Computed values

When YNi12B6 in R-3m is calculated with r2SCAN meta-GGA, the width of the hyperbolic region is 0.00 eV and the average interband ε₂ between 800 and 2500 nm is 44.
We ran r2SCAN meta-GGA on hexagonal AlPdLa in P-62m, hexagonal and found that its width of the hyperbolic region is 0.00 eV and its average interband ε₂ between 800 and 2500 nm is 39.
When tetragonal Sr4GeP in P4/mmm, tetragonal is calculated with r2SCAN meta-GGA, the width of the hyperbolic region is 0.00 eV and the average interband ε₂ between 800 and 2500 nm is 1.3.
When tetragonal Al2GaPd6 in P42/mnm, tetragonal is calculated with r2SCAN meta-GGA, the width of the hyperbolic region is 0.00 eV and the average interband ε₂ between 800 and 2500 nm is 38.
When rhombohedral Sn7Ba2 in R-3m, rhombohedral is calculated with r2SCAN meta-GGA, the width of the hyperbolic region is 0.00 eV and the average interband ε₂ between 800 and 2500 nm is 67.
When orthorhombic Sn6RhCa2 in Amm2, orthorhombic is calculated with r2SCAN meta-GGA, the width of the hyperbolic region is 0.00 eV and the average interband ε₂ between 800 and 2500 nm is 36.
When tetragonal InHf2Mg in P4/mmm, tetragonal is calculated with r2SCAN meta-GGA, the width of the hyperbolic region is 0.00 eV and the average interband ε₂ between 800 and 2500 nm is 27.
When Ba2MgAu4Ga3 in P-4m2 is calculated with r2SCAN meta-GGA, the width of the hyperbolic region is 0.00 eV and the average interband ε₂ between 800 and 2500 nm is 32.